r2SCAN+rVV10 predicts that the fcc Pt(100)/cubic LaB6(111) interface, fit 2 has an ideal work of separation of 3.43 J/m2, a shortest nearest-neighbor distance across the interface of 2.06 Å and a ΔΦ (Pt relative to LaB6) of 1.92 eV.

r2SCAN+rVV10 predicts that the trirutile Bi2MgO6(100)/cubic RuSi(100) interface has an ideal work of separation of 3.94 J/m2 and a shortest nearest-neighbor distance across the interface of 1.62 Å.

r2SCAN+rVV10 gives the monoclinic PaCl5(11-1)/fluorite CaF2(111) interface an ideal work of separation of 0.338 J/m2, a shortest nearest-neighbor distance across the interface of 2.22 Å and a dipole potential step across the interface of 1.62 eV.

r2SCAN+rVV10 predicts that the rock-salt LiI(100)/tetragonal SnO2(100) interface has an ideal work of separation of 0.453 J/m2, a shortest nearest-neighbor distance across the interface of 1.87 Å and a dipole potential step across the interface of -0.582 eV.

r2SCAN+rVV10 gives Fm-3m CaF2(110) on P21/c Sr2B2O5(001) an ideal work of separation of 1.59 J/m2, a shortest nearest-neighbor distance across the interface of 2.26 Å and a dipole potential step across the interface of -0.244 eV.

r2SCAN+rVV10 gives Ir(001) on La2SiO5(−101) (X1 oxyorthosilicate structure) (remark: this method failed a lab check: a work of adhesion's change between two substrates) an ideal work of separation of 1.38 J/m2, a metal–substrate work of adhesion W_a (not exceeding 2σ_metal) of 1.38 J/m2 and a θ_c of 128 degrees.

r2SCAN+rVV10 gives the tetragonal Bi2O2Se(103)/orthorhombic SiSe2(110) interface an ideal work of separation of 0.24 J/m2 and a shortest nearest-neighbor distance across the interface of 2.80 Å.

r2SCAN+rVV10 gives P2/c NiWO4(120) on Pnnm FeP2(010) an ideal work of separation of 0.770 J/m2, a shortest nearest-neighbor distance across the interface of 1.59 Å and a dipole potential step across the interface of -0.147 eV.

r2SCAN+rVV10 gives P63/mmc Ti(10-10) on Im-3m Nb(110) an ideal work of separation of 4.27 J/m2, a shortest nearest-neighbor distance across the interface of 2.48 Å and a ΔΦ (Ti relative to Nb) of -0.824 eV.

r2SCAN+rVV10 gives the cubic Ar(110)/orthorhombic Bi2GeO5(100) interface an ideal work of separation of 0.0884 J/m2, a shortest nearest-neighbor distance across the interface of 3.25 Å and a dipole potential step across the interface of -0.0875 eV.

r2SCAN+rVV10 predicts that the Al-ended 211 MAX-structured V2AlC(0001)/Pb(001) interface has an ideal work of separation of 1.36 J/m2, a metal–substrate work of adhesion W_a (not exceeding 2σ_metal) of 0.93 J/m2, a θ_c of 0 degrees and an equilibrium interfacial distance d_0 of 2.58 Å.

r2SCAN+rVV10 gives P-3m1 Co2AlSi2(0001) on Fm-3m LaH2(111) an ideal work of separation of 2.76 J/m2, a shortest nearest-neighbor distance across the interface of 1.75 Å and a ΔΦ (Co2AlSi2 relative to LaH2) of 2.63 eV.